Computed values

| crystal | space group | method | result |
|---|---|---|---|
| orthorhombic MgGeN2 | Pna21 | PBE | volume of the unit cell (16 atoms) 193.5 Å³ |
| monoclinic InS | C2/m | PBE+D3(BJ) | unit cell volume 183.9 Å³; number of formula units Z 4; volume per atom 22.99 Å³ |
| hexagonal Hf₂GaN | P6₃/mmc | r²SCAN | conventional cell volume 122.8 Å³; number of atoms in the cell 8 |
| tetragonal Rb₂TaSI₅ | I4mm | PET-OMAD-S (machine-learned potential) | conventional cell volume 687.1 Å³; number of atoms in the cell 18 |
| tetragonal Na₂CdCl₂Br₂ | I4/mmm | HSE06 | unit-cell volume (Z = 2) 411.3 Å³ |
| tetragonal PdAu₂Zn₃ | P4/mmm | r²SCAN | volume of the conventional unit cell (6 atoms) 90.48 Å³ |
| cubic MnPd₆Bi | Fm-3m | r²SCAN | unit cell volume 513.9 Å³; number of atoms in the cell 32 |
| tetragonal Cs₂PdF₄ | I4/mmm | LDA | conventional cell volume (Z = 2) 257.0 Å³ |